DFT results

BiCuHf3 [C2/m, No. 12] by r2SCAN → density of electronic states at ε_F 0.75 per eV per atom
Al3Nb5 [I4/mcm, No. 140] by r2SCAN → density of electronic states at ε_F 0.55 per eV per atom
Mn4WTa [F-43m, No. 216] by r2SCAN → density of electronic states at ε_F 0.94 per eV per atom
β-PbLi [Pm-3m, No. 221] by r2SCAN → density of electronic states at ε_F 0.32 per eV per atom